Task: estimate the DFT-r2SCAN result for Cu3Zn4 in P6_3/m, no. 176.
Answer: 3d orbital population per Cu atom (occupied states) 9.8, Cu 3d-band center vs. EF (occupied states) -3.35 eV, 3d orbital population per Zn atom (occupied states) 10 and Zn 3d-band center vs. EF (occupied states) -7.83 eV